r2SCAN meta-GGA gives cementite (Fe₃C) in Pnma a magnetisation of 2.11 T and a spin polarisation at Fermi level of -42 %. In the lab, it shows a saturation magnetisation of 1.5 T.